First-principles data

We ran LDA on Ca2Au3Si (calcium gold silicide) [R-3m] and found that its V/N is 19.2 Å³ per atom.